First-principles data

At the r2SCAN+rVV10 level, tetragonal Cs2TlIBr2 (No. 139) shows an energy offset between the first and second valence bands of 0.82 eV. According to r2SCAN+rVV10, C14H12N2O2 (Pc) has an energy offset between the first and second valence bands of 0.00 eV. According to r2SCAN, cubic Cs2PdCdH6 (No. 225) has an energy offset between the first and second valence bands of 1.98 eV. At the r2SCAN+rVV10 level, Cs2LiAuCl6 (I4/mmm) shows an energy offset between the first and second valence bands of 0.00 eV. At the r2SCAN+rVV10 level, monoclinic CsRbSiO2S (No. 12) shows an energy offset between the first and second valence bands of 0.00 eV. At the r2SCAN level, cubic Cs2CaPuO6 (No. 225) shows an energy offset between the first and second valence bands of 0.00 eV. According to r2SCAN, orthorhombic ordered Mg0.5Zn0.5S (No. 31) has an energy offset between the first and second valence bands of 0.00 eV. At the r2SCAN level, orthorhombic SmV2O6(IO3) (No. 57) shows an energy offset between the first and second valence bands of 0.00 eV. According to r2SCAN, Na3LiF4 (Cmmm) has an energy offset between the first and second valence bands of 0.00 eV. At the r2SCAN level, monoclinic CaPH (No. 11) shows an energy offset between the first and second valence bands of 0.00 eV. At the r2SCAN+rVV10 level, AgCdInS3 (Cm) shows an energy offset between the first and second valence bands of 0.38 eV. At the r2SCAN level, TlAcNb2O7 (P4/mmm) shows an energy offset between the first and second valence bands of 0.00 eV.